Calculated properties

Ta6GeBi [P-1]
functional: r²SCAN
cell volume: 937.4 Å³
number of formula units Z: 6
volume per atom: 19.53 Å³

O₅SbTa [I4mm, #107]
functional: PBEsol
cell volume (14 atoms): 259.9 Å³

Cu7Zn4Si [P-1]
functional: r²SCAN
cell volume: 145.9 Å³
number of atoms in the cell: 12

Al₂C₂TiW₃ [P6̄m2, #187]
functional: PBEsol
cell volume (16 atoms): 210.2 Å³

HfNiSi₃ [P2/m, #10]
functional: SevenNet-l3i5 (machine-learned potential)
cell volume: 147.7 Å³
number of formula units Z: 2

SnMoS4 [Cm]
functional: optB86b-vdW
cell volume (Z = 2): 240.8 Å³

CaSbY [P4/nmm, #129]
functional: r²SCAN
cell volume: 180.5 Å³
number of formula units Z: 2
volume per atom: 30.08 Å³

Li2AcSbS4 [C2]
functional: HSE06
cell volume: 377.3 Å³
number of atoms in the cell: 16
volume per atom: 23.58 Å³

O₅Ti₂Zr₃ [C2/m, #12]
functional: r²SCAN
cell volume (20 atoms): 252.2 Å³
volume per atom: 12.61 Å³

CdSeTe₃Zn₃ [Amm2, #38]
functional: PET-OMAD-S (machine-learned potential)
cell volume (16 atoms): 448.2 Å³

CaY5Al4 [P4/mmm]
functional: r²SCAN
cell volume: 262.7 Å³
number of formula units Z: 1

MgZnNiF6 [P-31c]
functional: r2SCAN+U
cell volume (18 atoms): 196.7 Å³

Cu₃GeN [Pm3̄m, #221]
functional: r²SCAN
cell volume: 62.15 Å³
number of formula units Z: 1

zinc selenide [Cmc2₁, #36]
functional: PBE
cell volume: 188.4 Å³
number of formula units Z: 4

Al₄As₃Sb [Amm2, #38]
functional: PBEsol
cell volume: 391.1 Å³
number of formula units Z: 2
volume per atom: 24.44 Å³

Ga2NAs [P-4m2]
functional: PBEsol
cell volume (Z = 1): 65.62 Å³

Ge₇Si [Pmm2, #25]
functional: r²SCAN
cell volume: 180.2 Å³
number of atoms in the cell: 8

Ba₅Cd₅Zn [Amm2, #38]
functional: PET-OMat-S (machine-learned potential)
cell volume (Z = 2): 804.8 Å³
volume per atom: 36.58 Å³

magnesium hafnate [R3̄, #148]
functional: r2SCAN+rVV10
cell volume (hexagonal axes, Z = 6): 341.1 Å³

Pb3SnSe4 [R-3m]
functional: r²SCAN
cell volume (hexagonal axes): 694.2 Å³
number of formula units Z: 3

Hf₂Ir₃Ru₃ [Pmmm, #47]
functional: r²SCAN
cell volume (Z = 1): 121.8 Å³

Pt₃SbZn₂ [P3̄m1, #164]
functional: HSE06
remark: doubtful: it relaxed to a cell whose proportions differ from the given one's by over 8%
cell volume: 96.01 Å³
number of formula units Z: 1

CuKS [Pnma, #62]
functional: r2SCAN+rVV10
cell volume (Z = 4): 321.2 Å³
volume per atom: 26.77 Å³

Ga₄P₃Sb [P4̄3m, #215]
functional: r²SCAN
cell volume: 177.8 Å³
number of atoms in the cell: 8
volume per atom: 22.23 Å³